Computed values

With r2SCAN shifted to the HSE06 gap, we obtain for IrAsS (Pmn21) a computed excess of the optical onset over the energy gap of 0.60 eV, an optical absorption edge at 10 μm⁻¹ (direct transitions only) of 2.72 eV, a direct absorption coefficient at 589 nm of 0.00 per μm and an ideal PCE at 0.5 μm absorber thickness (direct transitions only) of 10.8 %.

With DFT-r2SCAN, we obtain for a (011) slab of Ti2VIr intermetallic (No. 40) (top layer Ti2Ir, then V) a work function of 4.26 eV.

Calculations on InSiO3 (No. 162) (uniaxially strained by -3% along [1-100]) with GW (G0W0@r2SCAN) yield a computed minimum direct band gap of 4.510 eV.

With DFT-r2SCAN, we obtain for MgCuAg intermetallic (No. 129) an electric field gradient (EFG) Vzz at magnesium nuclei of -0.07 ×10²¹ V/m², a magnesium electric field gradient (EFG) asymmetry parameter of 0.00, a modulus of the magnesium nuclear quadrupole coupling e²Qq/h of 0.317 MHz, a highest zero-field quadrupole resonance frequency of the Mg nuclei of 0.095 MHz, an electric field gradient (EFG) Vzz at copper nuclei of 1.84 ×10²¹ V/m² and a copper electric field gradient (EFG) asymmetry parameter of 0.00.

Calculations on Ra2CuO2Cl (No. 166) with r2SCAN+rVV10 yield an E_hull of 0.0 meV per atom, a cohesive energy of the solid of 4.68 eV/atom, a crystallographic density Dx of 6.05 g/cm³ and a formation energy per atom including spin-orbit coupling of -2.262 eV/atom.

With DFT-r2SCAN, we obtain for Tm3AuO6 (P-1) a cell volume per atom of 12.9 Å3/atom.

Calculations on BaAgVS4 (barium silver vanadium sulfide) (No. 11) with r2SCAN+rVV10 yield a CBM effective mass of 1.90 m₀.

Calculations on AmPt6B2 (americium platinum boride) (No. 191) with DFT-r2SCAN yield a plasma frequency of 3.72 eV, an RMS Fermi velocity of 3.77 ×10⁵ m/s, a ρ0λ product of 16.7 ×10⁻¹⁶ Ω m², a plasma frequency along the direction where it is lowest of 3.20 eV, a maximum plasma energy ħω_p of 4.60 eV and a resistivity scaling figure of merit ρλ for the best axis of 12.2 ×10⁻¹⁶ Ω m².

Calculations on Mg6PdGa intermetallic (No. 139) with DFT-r2SCAN yield an interband part of Im ε(ω) at a photon energy of 3 eV of 5.1 and an interband part of Im ε(ω) at a photon energy of 5 eV of 2.3.

With r2SCAN+rVV10, we obtain for La4SnAsS2 (P2/m) a resistivity × MFP, worst axis of 30.7 ×10⁻¹⁶ Ω m².

With DFT-r2SCAN, we obtain for Y3Ru2Sn7 intermetallic (No. 65) an electric field gradient (EFG) Vzz at ruthenium nuclei of -2.15 ×10²¹ V/m², a ruthenium electric field gradient (EFG) asymmetry parameter of 0.03, a modulus of the ruthenium nuclear quadrupole coupling e²Qq/h of 23.9 MHz and a highest zero-field quadrupole resonance frequency of the Ru nuclei of 7.17 MHz.

With HSE06+D3(BJ), we obtain for In2N (indium nitride) (No. 166) (using the Sc2N cell parameters) a density of states N(E) averaged over approximately EF ± 0.2 eV of 0.211 states/eV per atom.

Calculations on TiNbTe (titanium niobium telluride) (No. 129) with TPSS (remark: doubtful: it includes the strain energy of another functional's geometry) yield a formation energy from the elements of -0.48 eV/atom.

With r2SCAN+rVV10, we obtain for NbCuSi (niobium copper silicide) (No. 129) (spin polarization neglected) a cell volume per atom of 13.8 Å3/atom.

Calculations on CaNbRh2 (P4/mmm) with rVV10 yield a density of states N(E) averaged over approximately EF ± 0.2 eV of 0.964 states/eV per atom and a mean Fermi velocity ⟨vF⟩ of 2.550 10⁵ m/s.

Calculations on Mg2YSi2 (magnesium yttrium silicide) (No. 123) (-0.8% (001) biaxial strain) with DFT-r2SCAN yield a lowest zone-center optical phonon frequency (negative if imaginary) of 151.9 1/cm.

Calculations on MgTa2O6(100)/tetragonal BaTiO3(100) with r2SCAN+rVV10 yield a work of separation of 1.49 J m⁻², a shortest distance across the interface of 1.84 angstrom and a dipole potential step across the interface of 1.20 eV.

Calculations on MnSnGe2Br8 (No. 2) with DFT-HSE06 yield a computed energy band gap of 2.72 eV.

With DFT-r2SCAN, we obtain for vanadium hemicarbide (No. 62) a resistivity × MFP, worst axis of 35.2 ×10⁻¹⁶ Ω m².

With DFT-HSE06, we obtain for PtNiSi4 (R-3m) a lowest zone-center optical phonon frequency (negative if imaginary) of 74.29 1/cm.

Calculations on YBi4S7 (yttrium bismuth sulfide) (No. 8) with r2SCAN+rVV10 (remark: metallic, and in good metals electrons carry most of the heat) yield a Pugh ratio (K/G) of 3.19, a longitudinal wave velocity of 3.19 km/s, a transverse acoustic velocity of 1.50 km/s, a vm of 1.69 km/s, a characteristic Debye temperature Θ of 170 K and a lower limit of lattice thermal conductivity of 0.40 W/m-K.

Calculations on a (01-12) slab of MnPtF6 (manganese platinum fluoride) (No. 148) (top layer F, then 2 F, from the bulk band edges) with DFT-HSE06 yield a surface EA of 5.53 eV.

Calculations on Mg2TiIn4 intermetallic (No. 139) with DFT-r2SCAN yield an average Mg Bader charge of 1.48 e, an average Ti Bader charge of 0.94 e and an average In Bader charge of -0.98 e.

Calculations on melt-quenched amorphous Te-Ge-In (34 at.% Ge and 5 at.% In, balance Te) with r2SCAN+rVV10 (remark: a learned potential made the glass) yield a dens. of 5.535 g/cm³, a Young's modulus of 25.808 GPa, an average atomic coordination of 2.854, a bond length averaged over all bonds of 2.737 angstrom and a formation energy per atom (E_form) of 0.007 eV/atom.